Computed values

* YScPt2 (No. 11): r2SCAN lightness (L*) 80, a* (CIELAB colour) -2, yellowness (b*) 13, metric chroma C*ab 13
* Cd4HgSe5 (No. 160), at p = 4 GPa: PBEsol (remark: doubtful: the gap is so narrow that the bands may be crossed or inverted) calculated smallest direct gap 0.124 eV
* Eu7H12Cl2 (No. 174): r2SCAN magnetization M 2.33 Bohr magnetons per atom
* Ru2CoNiAl4 (No. 139), (1 0 0) surface, 10.4 Å slab: r2SCAN average nearest-neighbour interatomic distance 2.478 Å, z_max − z_min of the slab's atomic positions 8.396 Å, shortest nearest-neighbor distance 2.385 Å